Crystal, Space group, Case, Theory, W_ad on Al(001) (r²SCAN+rVV10) [J/m²], Wetting ratio with the aluminum (001) surface calculated using r2SCAN with the rVV10 van der Waals correction, Interfacial energy γ with the aluminum (001) surface calculated using r2SCAN+rVV10 [J/m²]
La3S4Br, "Pnma, orthorhombic", partner: Al(001), r²SCAN+rVV10, 0.60, 0.24, 1.25